Calculated properties

WGeSi (Cmmm); HSE06; K$_0$ 220 GPa
vacancy-ordered double perovskite Cs$_2$RuBr$_6$; SevenNet-l3i5 (machine-learned potential); K$_0$ 9 GPa
Ba$_2$Au$_4$AlGe$_3$ (P$\bar{4}$m2); r²SCAN; K$_0$ 73 GPa
Sr$_2$Au$_3$In$_6$ (P$\bar{6}$2m); r²SCAN; K$_0$ 59 GPa
ScZn11 (I41/amd); r²SCAN; K$_0$ 97 GPa
C$_{13}$H$_{17}$N$_3$O (Cc); r²SCAN+rVV10; K$_0$ 12 GPa
ZrPd$_3$ (I4/mmm); PET-OMAD-S (machine-learned potential); K$_0$ 172 GPa
CaVI$_4$ (P2/m); PET-OMat-S+D3(BJ) (machine-learned potential); K$_0$ 17 GPa